r²SCAN run on L12 CrPt₃ [#221] finished: states at the Fermi level per eV per atom of its element (Cr 3d) = 1.48, states at the Fermi level per eV per atom of its element (Pt 5d) = 1.09
r²SCAN run on Ba₂Rh₅B₄ [#69] finished: states at the Fermi level per eV per atom of its element (Ba 5d) = 0.27, states at the Fermi level per eV per atom of its element (Rh 4d) = 0.38, states at the Fermi level per eV per atom of its element (B 2p) = 0.46
r²SCAN run on LaPdPtGe2 [P4/nmm] finished: states at the Fermi level per eV per atom of its element (La 5d) = 0.67, states at the Fermi level per eV per atom of its element (La 4f) = 0.095, states at the Fermi level per eV per atom of its element (Pd 4d) = 0.35, states at the Fermi level per eV per atom of its element (Pt 5d) = 0.26, states at the Fermi level per eV per atom of its element (Ge 4s) = 0.064, states at the Fermi level per eV per atom of its element (Ge 4p) = 0.42
r²SCAN run on Y₂ScZrP₄ [#10] finished: states at the Fermi level per eV per atom of its element (Y 4d) = 0.23, states at the Fermi level per eV per atom of its element (Sc 3d) = 0.25, states at the Fermi level per eV per atom of its element (Zr 4d) = 0.50, states at the Fermi level per eV per atom of its element (P 3p) = 0.080
r2SCAN+U+rVV10 run on K₄Cu₃Br₁₀ [#139] finished: states at the Fermi level per eV per atom of its element (Cu 3d) = 0.46, states at the Fermi level per eV per atom of its element (Br 4p) = 0.35
r²SCAN run on Ag₅Zn₂Ga₄ [#12] finished: states at the Fermi level per eV per atom of its element (Ag 4d) = 0.050, states at the Fermi level per eV per atom of its element (Zn 3d) = 0.007, states at the Fermi level per eV per atom of its element (Ga 4s) = 0.074, states at the Fermi level per eV per atom of its element (Ga 4p) = 0.35
r²SCAN run on La2Pd4PtSn3 [P-4m2] finished: states at the Fermi level per eV per atom of its element (La 5d) = 0.69, states at the Fermi level per eV per atom of its element (La 4f) = 0.11, states at the Fermi level per eV per atom of its element (Pd 4d) = 0.27, states at the Fermi level per eV per atom of its element (Pt 5d) = 0.34, states at the Fermi level per eV per atom of its element (Sn 5s) = 0.044, states at the Fermi level per eV per atom of its element (Sn 5p) = 0.63
r²SCAN run on Hf₅Ir₂In₄ [#55] finished: states at the Fermi level per eV per atom of its element (Hf 5d) = 0.27, states at the Fermi level per eV per atom of its element (Ir 5d) = 0.23, states at the Fermi level per eV per atom of its element (In 5s) = 0.019, states at the Fermi level per eV per atom of its element (In 5p) = 0.11
r2SCAN+rVV10 run on Ba₂ScAs₂ [#72] finished: states at the Fermi level per eV per atom of its element (Ba 5d) = 0.54, states at the Fermi level per eV per atom of its element (Sc 3d) = 0.77, states at the Fermi level per eV per atom of its element (As 4s) = 0.002, states at the Fermi level per eV per atom of its element (As 4p) = 0.041
r²SCAN run on CaGa₂Al [#62] finished: states at the Fermi level per eV per atom of its element (Ca 3d) = 0.20, states at the Fermi level per eV per atom of its element (Ga 4s) = 0.018, states at the Fermi level per eV per atom of its element (Ga 4p) = 0.28, states at the Fermi level per eV per atom of its element (Al 3p) = 0.18
r²SCAN run on Y3Ti3Rh9Si2 [P-62m] finished: states at the Fermi level per eV per atom of its element (Y 4d) = 0.21, states at the Fermi level per eV per atom of its element (Ti 3d) = 0.34, states at the Fermi level per eV per atom of its element (Rh 4d) = 0.25, states at the Fermi level per eV per atom of its element (Si 3p) = 0.17
r2SCAN+rVV10 run on kagome CsTi₃Bi₅ finished: states at the Fermi level per eV per atom of its element (Ti 3d) = 0.93, states at the Fermi level per eV per atom of its element (Bi 6s) = 0.011, states at the Fermi level per eV per atom of its element (Bi 6p) = 0.31
r²SCAN run on Sr₂Cu₄Ga₃Sn [#115] finished: states at the Fermi level per eV per atom of its element (Sr 4d) = 0.51, states at the Fermi level per eV per atom of its element (Cu 3d) = 0.11, states at the Fermi level per eV per atom of its element (Ga 4s) = 0.051, states at the Fermi level per eV per atom of its element (Ga 4p) = 0.62, states at the Fermi level per eV per atom of its element (Sn 5s) = 0.049, states at the Fermi level per eV per atom of its element (Sn 5p) = 0.32
r²SCAN run on Sc₂MgZn₈ [#71] finished: states at the Fermi level per eV per atom of its element (Sc 3d) = 0.98, states at the Fermi level per eV per atom of its element (Zn 3d) = 0.010
r²SCAN run on Ba3InSn8 [P3m1] finished: states at the Fermi level per eV per atom of its element (Ba 5d) = 0.24, states at the Fermi level per eV per atom of its element (In 5s) = 0.055, states at the Fermi level per eV per atom of its element (In 5p) = 0.39, states at the Fermi level per eV per atom of its element (Sn 5s) = 0.080, states at the Fermi level per eV per atom of its element (Sn 5p) = 0.24
r²SCAN run on Ti4NbFe5 [P4/mmm] finished: states at the Fermi level per eV per atom of its element (Ti 3d) = 0.24, states at the Fermi level per eV per atom of its element (Nb 4d) = 0.66, states at the Fermi level per eV per atom of its element (Fe 3d) = 0.32